Simulation summary

Crystal & Space group & System & Method & Remark & Result \\
\hline
interface between palladium(111) and andalusite-structured Al₂SiO₅(101) & - & - & r²SCAN+rVV10 with HSE06 band edges & - & n-type Schottky barrier height 3.51 eV \\
TiNi6Ga & P4/mmm & - & r2SCAN meta-GGA & - & optical absorption per unit volume of a small spherical particle in water between 400 and 700 nm 12 μm²/μm³; optical absorption per unit volume of a small spherical particle in water between 700 and 1350 nm 2.5 μm²/μm³ \\
YSi3N5 & P212121 & holes & HSE06 with spin–orbit coupling & - & Seebeck coefficient α for a doping density of 1e+18/cm³ at 600 K 774 μV/K; Seebeck coefficient α for a doping density of 1e+19/cm³ at 600 K 576 μV/K; Seebeck coefficient α for a doping density of 1e+20/cm³ at 600 K 377 μV/K; Seebeck coefficient α for a doping density of 1e+21/cm³ at 600 K 179 μV/K \\
P-421m BaS3(100) on R-3c Al2O3(0001) & - & - & r²SCAN+rVV10 & - & separation work 0.963 J m-2; closest atomic contact across the interface 2.27 angstrom; potential step due to the interface dipole 2.04 eV \\
As₄Ni₄Ti₃ & I-42m, No. 121 & Sn at the As position (SnAs) (site 2 of 2), 1 in 12 & HSE06 hybrid DFT & doubtful: it includes the strain energy of another functional's geometry & substitution energy 1.8 eV \\
AgF₈Li₂Zn & Cmmm, No. 65 & - & HSE06 hybrid DFT & - & magnitude of the largest Ag magnetic moment within atomic spheres 0.38 μB; magnitude of the largest F magnetic moment within atomic spheres 0.16 μB \\
Cs₃DyS₆Tb₂ & C2/m, No. 12 & vanadium at the Dy position & DD-RSH-CAM & 4f levels left out & transition level ε(+/0) measured from the VBM 0.22 eV; transition level ε(+/0) measured down from the CBM 3.47 eV; transition level ε(0/−) measured from the VBM 2.41 eV; transition level ε(0/−) measured down from the CBM 1.28 eV \\
Hf₄N₁₂TaZr₇ & C2/m, No. 12 & - & r2SCAN meta-GGA & - & compression modulus 276 GPa \\